Simulation summary

When Ba1 H2 O4 Sn2 (space group P21/m) is calculated with r2SCAN+rVV10, the volume of the unit cell is 293.4 Å³ and the number of atoms in the cell is 18.
We ran SG4 on double perovskite strontium aluminum tantalate (space group Fm-3m) and found that its unit-cell volume is 470.4 Å³, its number of atoms in the cell is 40 and its volume per atom is 11.76 Å³.
We ran DFT (r2SCAN) on ErNbO4 (space group I41/amd) and found that its conventional cell volume is 341.3 Å³ and its number of formula units Z is 4.
When Co2Si (space group Pnma) is calculated with PBE0, the volume of the conventional unit cell (Z = 4) is 130.4 Å³.
We ran DFT-PBEsol on C1 Ti1 W1 (space group P3m1) and found that its volume of the conventional unit cell (3 atoms) is 36.94 Å³.
When Hf1 Mo3 Re3 (space group P-6m2) is calculated with r2SCAN+rVV10, the volume of the unit cell is 113.7 Å³ and the number of formula units Z is 1.
We ran WC on ScAlN2 (space group R-3m) and found that its volume of the unit cell (hexagonal axes) is 117.1 Å³ and its number of formula units Z is 3.
We ran PBE+D3(BJ) on Hf3S3Te2Se (space group P31m) and found that its volume of the conventional unit cell is 221.4 Å³ and its number of formula units Z is 1.
When Ag1 Cr1 F1 O3 (space group C2/m) is calculated with HSE06+D3, the volume of the unit cell is 371.9 Å³ and the number of formula units Z is 4.
We ran DFT-PBEsol on As1 Nb2 P1 (space group Imm2) and found that its unit-cell volume is 130.7 Å³ and its number of formula units Z is 2.
We ran DFT-PBEsol on Mo4 Nb1 P6 Ta1 (space group Cm) and found that its volume of the unit cell is 349.9 Å³, its number of atoms in the cell is 24 and its volume per atom is 14.58 Å³.
When GeH3Cl (space group Cmc21) is calculated with vdW-DF, the volume of the conventional unit cell is 356.2 Å³, the number of atoms in the cell is 20 and the volume per atom is 17.81 Å³.
When rhombohedral BiAlO3 (space group R3c) is calculated with DFT-PBEsol, the unit cell volume (hexagonal axes, Z = 6) is 329.9 Å³.
We ran r2SCAN+rVV10 on Hg2AuSbF6 (space group P-31m) and found that its unit cell volume is 153.4 Å³, its number of formula units Z is 1 and its volume per atom is 15.34 Å³.
We ran PET-OMAD-S+D3(BJ) (machine-learned potential) on CO2 (carbon dioxide) (space group R-3c) and found that its volume of the unit cell (hexagonal axes) is 1067 Å³ and its number of formula units Z is 24.
We ran DFT (r2SCAN) on P2 Pt1 Si3 (space group P1) and found that its unit cell volume is 205.6 Å³, its number of formula units Z is 2 and its volume per atom is 17.13 Å³.
We ran DFT (r2SCAN) on H9 Na2 Re1 (space group Pnma) and found that its unit cell volume is 439.2 Å³ and its number of atoms in the cell is 48.
When Ag1 Ba1 O4 Sb1 (space group P-42c) is calculated with DFT (r2SCAN), the unit cell volume (14 atoms) is 322.1 Å³.
When O3-sodium nickel dioxide (space group R-3m) is calculated with DFT-PBEsol, the cell volume V (hexagonal axes, Z = 3) is 116.8 Å³ and the volume per atom is 9.733 Å³.
When Ge1 Li2 S1 Se2 (space group Cmc21) is calculated with PET-OMat-S (machine-learned potential), the unit cell volume (Z = 4) is 557.4 Å³.
When Ho3 Os4 Si13 (space group Pm-3n) is calculated with DFT (r2SCAN), the volume of the unit cell is 672.4 Å³ and the number of atoms in the cell is 40.
When anatase-type tin(IV) oxide (space group I41/amd) is calculated with rigid-ion Morse (force field), the volume of the unit cell is 158.7 Å³ and the number of atoms in the cell is 12.
We ran DFT (r2SCAN) on F3 Na1 Pb1 (space group Pnma) and found that its cell volume is 300.0 Å³ and its number of formula units Z is 4.
We ran hybrid DFT (HSE06) on WC-type ZrSe (space group P-6m2) and found that its unit-cell volume (2 atoms) is 39.47 Å³.
We ran r2SCAN+rVV10 on Ba1 Ca1 Cl8 Sn2 (space group P-1) and found that its volume of the unit cell (12 atoms) is 367.4 Å³.
When ordered Bi2Se1.5Te1.5 (space group Cm) is calculated with SCAN+rVV10, the unit cell volume (20 atoms) is 631.9 Å³.
We ran DFT (r2SCAN) on O3 Sn1 Zr1 (space group R-3c) and found that its unit-cell volume (hexagonal axes) is 416.1 Å³ and its number of formula units Z is 6.
We ran DFT-PBEsol on Be3 Se4 Zn1 (space group Amm2) and found that its unit-cell volume (16 atoms) is 291.5 Å³.
When Pb7 S2 Se2 Te3 (space group C2/m) is calculated with DFT-PBEsol, the cell volume is 830.6 Å³ and the number of formula units Z is 2.
When Eu1 Li1 Lu1 Se3 (space group C2/m) is calculated with DFT (r2SCAN), the conventional cell volume (24 atoms) is 579.6 Å³.
We ran DFT (r2SCAN) on Nb2 Pt1 Ru1 (space group P4/mmm) and found that its conventional cell volume is 64.08 Å³, its number of atoms in the cell is 4 and its volume per atom is 16.02 Å³.
When Na2Si2O5 (disodium disilicate) (space group C2) is calculated with hybrid DFT (HSE06), the unit-cell volume is 258.1 Å³ and the number of formula units Z is 2.